DFT results

2H-NiBaO3 | PET-MAD corrected by r²SCAN+U, by classical dynamics (remark: an upper limit) | log10 of the O tracer diffusion coefficient (or its upper bound) at 1200 K with 2% O vacancies, from MD with a DFT-corrected potential: -8.40 cm²/s | log O-ion conductivity (or upper bound) at 1200 K with 2% O vacancies: -2.99 log₁₀ of S/cm
BaZrGe2O7 in C2 | DFT (r2SCAN) | largest electro-optic tensor element rij: 3.09 pm/V | largest product of the cubed refractive index and the Pockels coefficient: 20.1 pm/V | maximum electro-optic figure of merit n³r/ε (ε along the field): 1.69 pm/V
YZr4N6 in Cmcm, (154) surface | DFT (r2SCAN) | surface energy σ: 1.94 J m-2
Al2Au2Ag in P4/mbm | DFT (r2SCAN) | Ag-site Vzz: 9.53 ×10²¹ V/m² | silver electric field gradient (EFG) asymmetry parameter: 0.00 | Al-site Vzz: 1.97 ×10²¹ V/m² | aluminum electric field gradient (EFG) asymmetry parameter: 0.63 | Al quadrupolar coupling magnitude: 6.98 MHz | highest nuclear quadrupole resonance frequency of aluminum: 1.96 MHz
PdSiS3 in C2/m | r²SCAN+rVV10 shifted to the HSE06 gap | long-wavelength refractive index: 2.59 | ε∞: 6.71 | index of refraction n for 589 nm light: 2.81 | long-wavelength birefringence: 0.484 | birefringence Δn at 589 nm: 0.596 | photon energy hν at the 1 per micron onset of direct absorption: 2.71 eV
BaNiGe in P4/nmm | DFT-PBEsol | formation enthalpy: -0.49 eV per atom
In4MgP4Te in R3m | r²SCAN+rVV10 | bulk modulus: 63 GPa
BiCs6SbS6 in R3m | DFT (r2SCAN) | formation enthalpy: -1.10 eV per atom
ThSO7Te in P2_1/c | r²SCAN+rVV10 | calculated lowest direct energy gap with spin–orbit effects: 4.79 eV
chalcopyrite NaPN2 in I-42d | hybrid DFT (HSE06) | calculated smallest valence-to-conduction band separation at the same k-point: 6.33 eV | calculated Eg^SOC: 6.16 eV
Sc2CrVO6 in R3, at 300 K | r²SCAN+U | percentage ratio of third-order to harmonic forces under classical thermal sampling: 15 | percent 4-phonon contribution to τ⁻¹ of heat-carrying phonons: 3 | wave-like tunneling share of κL in percent: 3
Ir2Mg3Sr in P6/mmm | DFT (r2SCAN) | DOS(EF): 0.47 per eV per atom